DFT results

FePdPtAu [P4mm] by DFT-r2SCAN (remark: metallic, and in good metals electrons carry most of the heat) → Pugh's ratio B/G 3.83, v$_l$ 4.04 km/s, shear sound velocity 1.78 km/s, Debye sound velocity v$_D$ 2.01 km/s, characteristic Debye temperature Θ 242 K, κ$_{min}$ 0.69 W/(m K)
anti-bixbyite triberyllium dinitride by DFT-r2SCAN → Pugh's ratio B/G 1.13, v$_l$ 13.4 km/s, shear sound velocity 8.56 km/s, Debye sound velocity v$_D$ 9.41 km/s, characteristic Debye temperature Θ 1488 K, κ$_{min}$ 4.8 W/(m K)
spinel CdCr2S4 [Fd-3m] by DFT-r2SCAN → Pugh's ratio B/G 2.59, v$_l$ 5.67 km/s, shear sound velocity 2.86 km/s, Debye sound velocity v$_D$ 3.21 km/s, characteristic Debye temperature Θ 355 K, κ$_{min}$ 0.88 W/(m K) [expt.: Debye temperature 415 K (calorimetric, from heat capacity, 172-673 K)]
Cs$_3$TlAu$_6$S$_5$ [P31m, no. 157] by r²SCAN+rVV10 → Pugh's ratio B/G 2.46, v$_l$ 1.90 km/s, shear sound velocity 0.97 km/s, Debye sound velocity v$_D$ 1.09 km/s, characteristic Debye temperature Θ 103 K, κ$_{min}$ 0.22 W/(m K)
tetragonal Sr4SnRuO8 [#123] by DFT-r2SCAN (remark: metallic, and in good metals electrons carry most of the heat) → Pugh's ratio B/G 1.85, v$_l$ 6.29 km/s, shear sound velocity 3.53 km/s, Debye sound velocity v$_D$ 3.92 km/s, characteristic Debye temperature Θ 482 K, κ$_{min}$ 1.3 W/(m K)
HfTa2Si2 [P4/mbm] by DFT-r2SCAN (remark: metallic, and in good metals electrons carry most of the heat) → Pugh's ratio B/G 1.51, v$_l$ 5.56 km/s, shear sound velocity 3.30 km/s, Debye sound velocity v$_D$ 3.65 km/s, characteristic Debye temperature Θ 430 K, κ$_{min}$ 1.1 W/(m K)
Cr2SeS3 [P3m1] by r²SCAN+rVV10 → Pugh's ratio B/G 1.64, v$_l$ 4.12 km/s, shear sound velocity 2.39 km/s, Debye sound velocity v$_D$ 2.65 km/s, characteristic Debye temperature Θ 302 K, κ$_{min}$ 0.73 W/(m K)
Mn3Ni [Fm-3m] by DFT-r2SCAN (remark: metallic, and in good metals electrons carry most of the heat) → Pugh's ratio B/G 2.27, v$_l$ 5.01 km/s, shear sound velocity 2.64 km/s, Debye sound velocity v$_D$ 2.95 km/s, characteristic Debye temperature Θ 371 K, κ$_{min}$ 1.0 W/(m K)
ZrSe2S [P21/m] by r²SCAN+rVV10 → Pugh's ratio B/G 1.73, v$_l$ 3.74 km/s, shear sound velocity 2.14 km/s, Debye sound velocity v$_D$ 2.38 km/s, characteristic Debye temperature Θ 250 K, κ$_{min}$ 0.56 W/(m K)
Pd$_3$InSb$_2$ [Cmcm, no. 63] by DFT-r2SCAN (remark: metallic, and in good metals electrons carry most of the heat) → Pugh's ratio B/G 3.64, v$_l$ 4.13 km/s, shear sound velocity 1.85 km/s, Debye sound velocity v$_D$ 2.09 km/s, characteristic Debye temperature Θ 228 K, κ$_{min}$ 0.59 W/(m K)
NbMnGe [P-62m, no. 189] by DFT-r2SCAN (remark: metallic, and in good metals electrons carry most of the heat) → Pugh's ratio B/G 1.69, v$_l$ 5.87 km/s, shear sound velocity 3.37 km/s, Debye sound velocity v$_D$ 3.75 km/s, characteristic Debye temperature Θ 448 K, κ$_{min}$ 1.1 W/(m K)
La$_4$PdSn$_8$ [Pmm2, no. 25] by DFT-r2SCAN (remark: metallic, and in good metals electrons carry most of the heat) → Pugh's ratio B/G 1.77, v$_l$ 3.75 km/s, shear sound velocity 2.13 km/s, Debye sound velocity v$_D$ 2.37 km/s, characteristic Debye temperature Θ 231 K, κ$_{min}$ 0.48 W/(m K)